K₂Cu₃FeF₁₂ (P1) / r²SCAN+U / first-neighbor distance r(Cu–F) 1.87 Å / first-neighbor distance r(Fe–F) 1.90 Å / first-neighbor distance r(K–F) 2.71 Å
Ni₂Pt₆Sn (C2/m) / r2SCAN / first-neighbor distance r(Ni–Pt) 2.60 Å / first-neighbor distance r(Pt–Sn) 2.67 Å
Rb₆SiF₁₂ (R-3) / r2SCAN / first-neighbor distance r(Si–F) 1.70 Å / F–F nearest-neighbor distance 2.33 Å / first-neighbor distance r(Rb–F) 2.70 Å
Ti₂V₁₁ (R-3m) / r2SCAN / V–V nearest-neighbor distance 2.40 Å / Ti–Ti nearest-neighbor distance 2.81 Å
C₈H₁₄ClNO (P2₁) / r²SCAN+rVV10 / first-neighbor distance r(H–O) 0.98 Å / first-neighbor distance r(H–N) 1.04 Å / first-neighbor distance r(C–H) 1.08 Å / C–C nearest-neighbor distance 1.39 Å / first-neighbor distance r(H–Cl) 2.12 Å
TiCu₄Ag (F-43m) / r2SCAN / Cu–Cu nearest-neighbor distance 2.41 Å / first-neighbor distance r(Cu–Ag) 2.82 Å / first-neighbor distance r(Ti–Cu) 2.82 Å
AlGeP (P3m1) / r2SCAN / first-neighbor distance r(Al–P) 2.36 Å / first-neighbor distance r(Ge–P) 2.37 Å / Ge–Ge nearest-neighbor distance 2.42 Å
Na₈PbSi₆O₁₈ (R-3m) / r2SCAN / first-neighbor distance r(Si–O) 1.58 Å / first-neighbor distance r(Pb–O) 2.15 Å / first-neighbor distance r(Na–O) 2.28 Å